orthorhombic CrSmO3 by r2SCAN+U => unit cell volume 226.4 Å³, number of atoms in the cell 20, volume per atom 11.32 Å³
δ-AuSn in P63/mmc by r2SCAN+rVV10 => unit cell volume (Z = 2) 90.44 Å³
CrAg2Rb3F9 in No. 164 by r2SCAN+U => unit cell volume 241.8 Å³, number of atoms in the cell 15, volume per atom 16.12 Å³
ordered In0.25Ga0.75Sb in No. 160 by r²SCAN => unit cell volume (hexagonal axes) 730.1 Å³, number of atoms in the cell 24